formula; symmetry; system; theory; remark; result
YF3; P63/m; holes; r²SCAN + SOC; -; "maximum S²σ/τ at 300 K 12 ×10¹⁰ W/(m K² s); maximum S²σ/τ at 600 K 18 ×10¹⁰ W/(m K² s); maximum S²σ/τ at 900 K 21 ×10¹⁰ W/(m K² s)"
Zr₃SnO₈; I4̄2m; hole transport; HSE06 + SOC; -; "maximum S²σ/τ at 300 K 25 ×10¹⁰ W/(m K² s); maximum S²σ/τ at 600 K 46 ×10¹⁰ W/(m K² s); maximum S²σ/τ at 900 K 51 ×10¹⁰ W/(m K² s)"
chalcopyrite CuAlS2; I-42d; holes; r²SCAN + SOC; -; "maximum S²σ/τ at 300 K 12 ×10¹⁰ W/(m K² s); maximum S²σ/τ at 600 K 34 ×10¹⁰ W/(m K² s); maximum S²σ/τ at 900 K 46 ×10¹⁰ W/(m K² s)"
ordered Cd₀.₂Zn₀.₈Se₀.₈S₀.₂; Imm2; hole transport; HSE06 + SOC; -; maximum PF/τ at 600 K with a Seebeck coefficient of at least 100 μV/K in magnitude 22 ×10¹⁰ W/(m K² s)
SrYCuTe₂S; Cmcm; hole transport; r²SCAN + SOC; The undoped crystal's own electrons and holes change the coefficient by 10 μV/K or more up to 10¹⁸ per cm³ at 900 K, and the second set's often at heavier doping and lower temperature too. Those values hang on the gap, and on giving electrons and holes the same relaxation time. r2SCAN usually makes a gap too narrow. HSE06 gives these bands a gap of 1.04 eV; "maximum S²σ/τ at 300 K 6.6 ×10¹⁰ W/(m K² s); maximum S²σ/τ at 600 K 16 ×10¹⁰ W/(m K² s); maximum S²σ/τ at 900 K 27 ×10¹⁰ W/(m K² s)"
InSe₃; P1; electrons as charge carriers; r²SCAN + SOC; The undoped crystal's own electrons and holes change the coefficient by 10 μV/K or more up to 10¹⁸ per cm³ at 900 K, and the second set's often at heavier doping and lower temperature too. Those values hang on the gap, and on giving electrons and holes the same relaxation time. r2SCAN usually makes a gap too narrow. HSE06 gives these bands a gap of 1.38 eV; maximum PF/τ at 300 K with a Seebeck coefficient of at least 100 μV/K in magnitude 5.7 ×10¹⁰ W/(m K² s)
Li₃DySb₂; P3̄m1; electrons as charge carriers; HSE06; -; maximum PF/τ at 600 K with a Seebeck coefficient of at least 100 μV/K in magnitude 32 ×10¹⁰ W/(m K² s)
SiC; P3m1; holes; r²SCAN + SOC; -; "maximum S²σ/τ at 300 K 14 ×10¹⁰ W/(m K² s); maximum S²σ/τ at 600 K 37 ×10¹⁰ W/(m K² s); maximum S²σ/τ at 900 K 66 ×10¹⁰ W/(m K² s)"
Ag2BeGeSe4; I-4; holes; HSE06 + SOC; -; "maximum S²σ/τ at 300 K 17 ×10¹⁰ W/(m K² s); maximum S²σ/τ at 600 K 40 ×10¹⁰ W/(m K² s); maximum S²σ/τ at 900 K 54 ×10¹⁰ W/(m K² s)"
HgBeSe₂; I4̄2d; hole transport; r²SCAN + SOC; -; maximum PF/τ at 300 K with a Seebeck coefficient of at least 100 μV/K in magnitude 7.7 ×10¹⁰ W/(m K² s)
ZnIn2Te4; P-42m; electrons; HSE06 + SOC; -; "maximum S²σ/τ at 300 K 6.8 ×10¹⁰ W/(m K² s); maximum S²σ/τ at 600 K 20 ×10¹⁰ W/(m K² s); maximum S²σ/τ at 900 K 36 ×10¹⁰ W/(m K² s)"
SiO₂; P2₁/c; hole transport; r²SCAN + SOC; -; "maximum S²σ/τ at 300 K 8.1 ×10¹⁰ W/(m K² s); maximum S²σ/τ at 600 K 18 ×10¹⁰ W/(m K² s); maximum S²σ/τ at 900 K 21 ×10¹⁰ W/(m K² s)"
Zn(OH)F; Pnma; electrons as charge carriers; HSE06 + SOC; -; "maximum S²σ/τ at 600 K 7.5 ×10¹⁰ W/(m K² s); maximum S²σ/τ at 900 K 14 ×10¹⁰ W/(m K² s)"
AgMg2AlS4; I-42m; holes; HSE06 + SOC; -; "maximum S²σ/τ at 300 K 19 ×10¹⁰ W/(m K² s); maximum S²σ/τ at 600 K 30 ×10¹⁰ W/(m K² s); maximum S²σ/τ at 900 K 35 ×10¹⁰ W/(m K² s)"
NaInSi₂O₆; C2/c; electrons as charge carriers; HSE06 + SOC; -; "maximum S²σ/τ at 300 K 2.7 ×10¹⁰ W/(m K² s); maximum S²σ/τ at 600 K 7.6 ×10¹⁰ W/(m K² s); maximum S²σ/τ at 900 K 14 ×10¹⁰ W/(m K² s)"
Li2NiO2; Immm; electrons; r²SCAN+U + SOC; -; "maximum S²σ/τ at 300 K 15 ×10¹⁰ W/(m K² s); maximum S²σ/τ at 600 K 39 ×10¹⁰ W/(m K² s); maximum S²σ/τ at 900 K 55 ×10¹⁰ W/(m K² s)"
SrMg₂As₂; P3̄m1; electrons as charge carriers; HSE06 + SOC; -; "maximum S²σ/τ at 300 K 17 ×10¹⁰ W/(m K² s); maximum S²σ/τ at 600 K 44 ×10¹⁰ W/(m K² s); maximum S²σ/τ at 900 K 72 ×10¹⁰ W/(m K² s)"
CaBiCuS3; P21/m; electrons; r²SCAN + SOC; The undoped crystal's own electrons and holes change the coefficient by 10 μV/K or more up to 10¹⁸ per cm³ at 600 K and up to 10¹⁹ at 900 K, and the second set's often at heavier doping and lower temperature too. Those values hang on the gap, and on giving electrons and holes the same relaxation time. r2SCAN usually makes a gap too narrow. HSE06 gives these bands a gap of 1.22 eV; "maximum S²σ/τ at 300 K 6.5 ×10¹⁰ W/(m K² s); maximum S²σ/τ at 600 K 11 ×10¹⁰ W/(m K² s); maximum S²σ/τ at 900 K 15 ×10¹⁰ W/(m K² s)"
BaCa₂Y₆O₁₂; P6̄; hole transport; r²SCAN + SOC; The holes are so heavy that they may hop rather than move in bands, which the calculation assumes; "maximum S²σ/τ at 300 K 12 ×10¹⁰ W/(m K² s); maximum S²σ/τ at 600 K 16 ×10¹⁰ W/(m K² s); maximum S²σ/τ at 900 K 16 ×10¹⁰ W/(m K² s)"
TeS₂; C2; hole transport; r²SCAN + SOC; -; "maximum S²σ/τ at 300 K 16 ×10¹⁰ W/(m K² s); maximum S²σ/τ at 600 K 37 ×10¹⁰ W/(m K² s); maximum S²σ/τ at 900 K 61 ×10¹⁰ W/(m K² s)"
InGaTe₃; Cc; electrons as charge carriers; r²SCAN + SOC; The undoped crystal's own electrons and holes change the coefficient by 10 μV/K or more up to 10¹⁸ per cm³ at 900 K, and the second set's often at heavier doping and lower temperature too. Those values hang on the gap, and on giving electrons and holes the same relaxation time. r2SCAN usually makes a gap too narrow. HSE06 gives these bands a gap of 1.18 eV; "maximum S²σ/τ at 300 K 11 ×10¹⁰ W/(m K² s); maximum S²σ/τ at 600 K 34 ×10¹⁰ W/(m K² s); maximum S²σ/τ at 900 K 62 ×10¹⁰ W/(m K² s)"
orthorhombic-I ZrO₂; Pbca; electrons as charge carriers; r²SCAN + SOC; -; "maximum S²σ/τ at 300 K 16 ×10¹⁰ W/(m K² s); maximum S²σ/τ at 600 K 37 ×10¹⁰ W/(m K² s); maximum S²σ/τ at 900 K 49 ×10¹⁰ W/(m K² s)"
La₂O₂(O₂); C2/m; electrons as charge carriers; r²SCAN + SOC; -; maximum PF/τ at 300 K with a Seebeck coefficient of at least 100 μV/K in magnitude 13 ×10¹⁰ W/(m K² s)
Zr₃SiO₈; I4̄2m; hole transport; r²SCAN + SOC; -; "maximum S²σ/τ at 300 K 26 ×10¹⁰ W/(m K² s); maximum S²σ/τ at 600 K 42 ×10¹⁰ W/(m K² s); maximum S²σ/τ at 900 K 44 ×10¹⁰ W/(m K² s)"